DFT results

r²SCAN+U run on barium strontium iron oxide BaSr2Fe2O6 (I4/mmm) finished: 298 K rms displacement ⟨u_c²⟩^(1/2) of barium atoms = 0.077 angstrom, root mean square atomic displacement (Ba, ⊥ c, 298 K) = 0.077 angstrom, 298 K rms displacement ⟨u_c²⟩^(1/2) of strontium atoms = 0.075 angstrom, root mean square atomic displacement (Sr, ⊥ c, 298 K) = 0.086 angstrom, 298 K rms displacement ⟨u_c²⟩^(1/2) of iron atoms = 0.070 angstrom, root mean square atomic displacement (Fe, ⊥ c, 298 K) = 0.066 angstrom
DFT (r2SCAN) run on silver zinc fluoride AgZn2F5 (Cmcm) finished: u_rms(F) along a at 298 K = 0.142 angstrom, √⟨u_b²⟩ of F at 298 K = 0.129 angstrom, 298 K rms displacement ⟨u_c²⟩^(1/2) of fluorine atoms = 0.129 angstrom